Crystal  Symmetry  Functional  Remark  Result
Pb₄MgS₅  R3̄m  LDA  doubtful: the gap is so narrow that the bands may be inverted  hole effective mass m_h* harmonically averaged over directions 0.162 m_e
Cs2SrCo3F12  C2/m  r²SCAN+U  -  volume 16.1 Å3/atom